With r2SCAN+rVV10, we obtain for BaLaNiS₃ (No. 63) a unit-cell volume of 587.5 Å³, a number of atoms in the cell of 24 and a volume per atom of 24.48 Å³. With MACE-MPA-0 (machine-learned potential), we obtain for rhombohedral V₂O₃ (remark: doubtful: it relaxed to a cell whose proportions differ from the given one's by over 8%) a conventional cell volume (hexagonal axes, Z = 6) of 319.6 Å³. Calculations on Ca2MgRhO6 (R-3) with DFT (r2SCAN) yield a unit cell volume (hexagonal axes, Z = 3) of 343.4 Å³. Calculations on BaSrZrTiO₆ (No. 216) with DFT (r2SCAN) yield a volume of the unit cell (40 atoms) of 535.7 Å³. Calculations on Ta2Nb5WC2N6 (I4mm) with DFT-LDA yield a cell volume (32 atoms) of 333.3 Å³. With DFT (r2SCAN), we obtain for ordered Sn₀.₅Ge₀.₅Te (No. 6) a unit cell volume of 124.3 Å³, a number of atoms in the cell of 4 and a volume per atom of 31.07 Å³. With MACE-MPA-0 (machine-learned potential), we obtain for Ga₃AlAs₄ (No. 38) a volume of the conventional unit cell of 377.4 Å³ and a number of formula units Z of 2. Calculations on Fe₈O₉ (No. 2) with r2SCAN+U yield a volume of the conventional unit cell (34 atoms) of 358.4 Å³ and a volume per atom of 10.54 Å³. Calculations on Cr₂AlGaO₆ (No. 146) with DFT (PBEsol) (remark: not the ground state) yield a unit-cell volume (hexagonal axes) of 281.6 Å³ and a number of formula units Z of 3. Calculations on MgV₄O₁₀ (No. 2) with r2SCAN+U yield a volume of the conventional unit cell (Z = 2) of 378.9 Å³ and a volume per atom of 12.63 Å³. With DFT (PBEsol), we obtain for Y₂PtN₂ (No. 139) a unit cell volume (Z = 2) of 146.5 Å³. Calculations on zincblende GaN (No. 216) with DFT-LDA yield a unit-cell volume (Z = 4) of 88.75 Å³. With DFT (PBE), we obtain for ScInAl2N4 (P-42m) a unit cell volume of 102.8 Å³, a number of formula units Z of 1 and a volume per atom of 12.84 Å³. Calculations on CdO (No. 160) with DFT (r2SCAN) yield a unit-cell volume (hexagonal axes) of 297.2 Å³, a number of formula units Z of 9 and a volume per atom of 16.51 Å³. With r2SCAN+D3(BJ)-ATM, we obtain for TiPtS₃Se (No. 8) a volume of the conventional unit cell (12 atoms) of 239.5 Å³. Calculations on Pt2P (P4/mmm) with DFT (PBEsol) yield a unit cell volume of 46.99 Å³ and a number of formula units Z of 1. With HSE06+D3, we obtain for ScSbS₃ (No. 11) a unit cell volume of 220.4 Å³ and a number of atoms in the cell of 10. Calculations on NaYbSe₂ (No. 166) with DFT (PBE) yield a unit cell volume (hexagonal axes, 12 atoms) of 302.3 Å³ and a volume per atom of 25.19 Å³. With r2SCAN+U, we obtain for NiVF4 (I4/mmm) a conventional cell volume (Z = 2) of 142.3 Å³. With HSE06+D3, we obtain for TlBrF (No. 127) a cell volume (12 atoms) of 320.4 Å³. With MACE-MPA-0 (machine-learned potential), we obtain for Cs2Pb2Cl3Br3 (Pmmm) a volume of the unit cell of 407.4 Å³ and a number of atoms in the cell of 10. Calculations on YZnRhGe₂ (No. 119) with DFT-LDA yield a conventional cell volume (Z = 2) of 166.7 Å³. With DFT (PBEsol), we obtain for CuAuSn (No. 166) a unit-cell volume (hexagonal axes) of 336.9 Å³ and a number of atoms in the cell of 18. Calculations on Li₂InIrS₄ (No. 166) with r2SCANh yield a unit-cell volume (hexagonal axes) of 412.6 Å³ and a number of atoms in the cell of 24.